YMgPt2P2 in P63/mmc, #194 by r2SCAN -> field gradient Vzz (Y) 1.53 ×10²¹ V/m², field gradient's asymmetry (Y) 0.00, field gradient Vzz (Mg) 0.51 ×10²¹ V/m², field gradient's asymmetry (Mg) 0.00, quadrupole coupling size (Mg) 2.45 MHz, highest NQR line (Mg) 0.734 MHz
CuZn2TeO6 in P21/c, #14 by r2SCAN+U -> field gradient Vzz (Cu) -12.3 ×10²¹ V/m², field gradient's asymmetry (Cu) 0.09, quadrupole coupling size (Cu) 65.4 MHz, highest NQR line (Cu) 32.7 MHz, field gradient Vzz (Zn) -3.74 ×10²¹ V/m², field gradient's asymmetry (Zn) 0.58
HfTi2InB in P4/mmm by r2SCAN -> field gradient Vzz (B) 0.12 ×10²¹ V/m², field gradient's asymmetry (B) 0.35, quadrupole coupling size (B) 0.116 MHz, highest NQR line (B) 0.059 MHz
Cu(AsF6)F in Imma, #74 by r2SCAN -> field gradient Vzz (Cu) 22.3 ×10²¹ V/m², field gradient's asymmetry (Cu) 0.05, quadrupole coupling size (Cu) 119 MHz, highest NQR line (Cu) 59.4 MHz, field gradient Vzz (As) -8.82 ×10²¹ V/m², field gradient's asymmetry (As) 0.12
PbYPuO6 in P-31c by r2SCAN+U -> field gradient Vzz (Pb) 0.48 ×10²¹ V/m², field gradient's asymmetry (Pb) 0.11, field gradient Vzz (Y) 8.31 ×10²¹ V/m², field gradient's asymmetry (Y) 0.00, field gradient Vzz (O) 5.13 ×10²¹ V/m², field gradient's asymmetry (O) 0.29
Cs2PtI2Br4 in I4/mmm, #139 by r2SCAN+rVV10 -> field gradient Vzz (Cs) 1.10 ×10²¹ V/m², field gradient's asymmetry (Cs) 0.00, quadrupole coupling size (Cs) 0.092 MHz, highest NQR line (Cs) 0.020 MHz, field gradient Vzz (I) 83.5 ×10²¹ V/m², field gradient's asymmetry (I) 0.00
Mg8Ga2Si in C2/m, #12 by r2SCAN -> field gradient Vzz (Ga) 3.00 ×10²¹ V/m², field gradient's asymmetry (Ga) 0.82, quadrupole coupling size (Ga) 12.4 MHz, highest NQR line (Ga) 6.86 MHz, field gradient Vzz (Si) 1.38 ×10²¹ V/m², field gradient's asymmetry (Si) 0.20
Ac2NiSnO6 in P21/c, #14 by r2SCAN+U -> field gradient Vzz (Ni) -0.19 ×10²¹ V/m², field gradient's asymmetry (Ni) 0.52, quadrupole coupling size (Ni) 0.743 MHz, highest NQR line (Ni) 0.388 MHz, field gradient Vzz (Ac) -23.3 ×10²¹ V/m², field gradient's asymmetry (Ac) 0.25
K2Cu2US4 in C2/m, #12 by r2SCAN -> field gradient Vzz (K) -1.04 ×10²¹ V/m², field gradient's asymmetry (K) 0.23, quadrupole coupling size (K) 1.52 MHz, highest NQR line (K) 0.767 MHz, field gradient Vzz (Cu) -1.14 ×10²¹ V/m², field gradient's asymmetry (Cu) 0.73
Ag2InBSe4 in I-4 by r2SCAN -> field gradient Vzz (In) -1.69 ×10²¹ V/m², field gradient's asymmetry (In) 0.00, quadrupole coupling size (In) 31.6 MHz, highest NQR line (In) 5.26 MHz, field gradient Vzz (B) 0.013 ×10²¹ V/m², field gradient's asymmetry (B) 0.00
MnNi2Pt8 in C2/m by r2SCAN -> field gradient Vzz (Mn) 0.78 ×10²¹ V/m², field gradient's asymmetry (Mn) 0.56, quadrupole coupling size (Mn) 6.21 MHz, highest NQR line (Mn) 1.77 MHz, field gradient Vzz (Ni) 4.36 ×10²¹ V/m²
CaPdAgAu in I-4m2 by r2SCAN -> field gradient Vzz (Ca) -1.57 ×10²¹ V/m², field gradient's asymmetry (Ca) 0.00, quadrupole coupling size (Ca) 1.55 MHz, highest NQR line (Ca) 0.331 MHz, field gradient Vzz (Pd) 7.05 ×10²¹ V/m², field gradient's asymmetry (Pd) 0.00
SrMgRh4 in F-43m by r2SCAN -> field gradient Vzz (Sr) 0.00 ×10²¹ V/m², field gradient Vzz (Mg) 0.00 ×10²¹ V/m², field gradient Vzz (Rh) 0.74 ×10²¹ V/m², field gradient's asymmetry (Rh) 0.00
SrGaIrO5 in C2/c, #15 by r2SCAN -> field gradient Vzz (Sr) 11.4 ×10²¹ V/m², field gradient's asymmetry (Sr) 0.01, quadrupole coupling size (Sr) 83.8 MHz, highest NQR line (Sr) 14.0 MHz, field gradient Vzz (Ga) 4.78 ×10²¹ V/m², field gradient's asymmetry (Ga) 0.48
GdCu2O4 in I41/a, #88 by r2SCAN -> field gradient Vzz (Gd) 3.00 ×10²¹ V/m², field gradient's asymmetry (Gd) 0.39, quadrupole coupling size (Gd) 92.0 MHz, highest NQR line (Gd) 47.1 MHz, field gradient Vzz (Cu) -9.51 ×10²¹ V/m², field gradient's asymmetry (Cu) 0.16
Pb2HgSnBr8 in P2/m by r2SCAN+rVV10 -> field gradient Vzz (Pb) -4.89 ×10²¹ V/m², field gradient's asymmetry (Pb) 0.89, field gradient Vzz (Sn) 2.64 ×10²¹ V/m², field gradient's asymmetry (Sn) 0.68
BaPtV2O8 in C2/m, #12 by r2SCAN -> field gradient Vzz (Ba) -17.9 ×10²¹ V/m², field gradient's asymmetry (Ba) 0.08, quadrupole coupling size (Ba) 102 MHz, highest NQR line (Ba) 51.2 MHz, field gradient Vzz (V) 0.71 ×10²¹ V/m², field gradient's asymmetry (V) 0.74
Ni5AuSe8 in F-43m, #216 by r2SCAN -> field gradient Vzz (Au) 0.00 ×10²¹ V/m²
Ca2Sc2Sb2P in I4/mmm, #139 by r2SCAN+rVV10 -> field gradient Vzz (Ca) -3.97 ×10²¹ V/m², field gradient's asymmetry (Ca) 0.00, quadrupole coupling size (Ca) 3.92 MHz, highest NQR line (Ca) 0.839 MHz, field gradient Vzz (Sc) -9.30 ×10²¹ V/m², field gradient's asymmetry (Sc) 0.26
Sc2ZnSn in P4/mmm, #123 by r2SCAN -> field gradient Vzz (Sc) -1.41 ×10²¹ V/m², field gradient's asymmetry (Sc) 0.65, quadrupole coupling size (Sc) 7.52 MHz, highest NQR line (Sc) 1.54 MHz, field gradient Vzz (Zn) -5.69 ×10²¹ V/m², field gradient's asymmetry (Zn) 0.00
RhSi3P3 in P1 by r2SCAN -> field gradient Vzz (Rh) 6.17 ×10²¹ V/m², field gradient's asymmetry (Rh) 0.61
Ti2AuAl in P4/mmm, #123 by r2SCAN -> field gradient Vzz (Ti) -0.86 ×10²¹ V/m², quadrupole coupling size (Ti) 5.12 MHz, highest NQR line (Ti) 1.09 MHz, field gradient Vzz (Al) -2.48 ×10²¹ V/m², field gradient's asymmetry (Al) 0.00
K3NaCr2O8 in C2/c by r2SCAN -> field gradient Vzz (Na) -0.56 ×10²¹ V/m², field gradient's asymmetry (Na) 0.22, quadrupole coupling size (Na) 1.41 MHz, highest NQR line (Na) 0.712 MHz, field gradient Vzz (Cr) -1.56 ×10²¹ V/m², field gradient's asymmetry (Cr) 0.69
Ni3Ga2 in R-3m, #166 by r2SCAN -> field gradient Vzz (Ga) 5.28 ×10²¹ V/m², field gradient's asymmetry (Ga) 0.00, quadrupole coupling size (Ga) 21.8 MHz, highest NQR line (Ga) 10.9 MHz
Sr4Ga3Sn in Pmm2, #25 by r2SCAN -> field gradient Vzz (Sn) -7.77 ×10²¹ V/m², field gradient's asymmetry (Sn) 0.69
Ba2NiRh3Sn4 in P-4m2 by r2SCAN -> field gradient Vzz (Ba) 1.86 ×10²¹ V/m², field gradient's asymmetry (Ba) 0.10, quadrupole coupling size (Ba) 10.6 MHz, highest NQR line (Ba) 5.33 MHz, field gradient Vzz (Ni) 0.99 ×10²¹ V/m², field gradient's asymmetry (Ni) 0.00
RbNbBr3Cl3 in R3m, #160 by r2SCAN+rVV10 -> field gradient Vzz (Cl) 7.49 ×10²¹ V/m², field gradient's asymmetry (Cl) 0.39, quadrupole coupling size (Cl) 14.8 MHz, highest NQR line (Cl) 7.58 MHz
Sr2C2At in C2/c, #15 by r2SCAN+rVV10 -> field gradient Vzz (At) 15.4 ×10²¹ V/m², field gradient's asymmetry (At) 0.55
Al(OH)2Cl·2H2O in C2/c by r2SCAN+rVV10 -> field gradient Vzz (Al) -1.50 ×10²¹ V/m², field gradient's asymmetry (Al) 0.46, quadrupole coupling size (Al) 5.32 MHz, highest NQR line (Al) 1.54 MHz, field gradient Vzz (Cl) -1.31 ×10²¹ V/m², field gradient's asymmetry (Cl) 0.96
Ba4OSe3 in Pmm2, #25 by r2SCAN+rVV10 -> field gradient Vzz (O) -1.98 ×10²¹ V/m², field gradient's asymmetry (O) 0.45, quadrupole coupling size (O) 1.23 MHz, highest NQR line (O) 0.355 MHz
BaPdSi in P21/c by r2SCAN -> field gradient Vzz (Ba) 5.25 ×10²¹ V/m², field gradient's asymmetry (Ba) 0.65, quadrupole coupling size (Ba) 29.9 MHz, highest NQR line (Ba) 16.0 MHz, field gradient Vzz (Pd) 11.8 ×10²¹ V/m², field gradient's asymmetry (Pd) 0.48
PrNdO2Cl2 in P4mm, #99 by r2SCAN -> field gradient Vzz (O) -0.194 ×10²¹ V/m², field gradient's asymmetry (O) 0.29, quadrupole coupling size (O) 0.120 MHz, highest NQR line (O) 0.035 MHz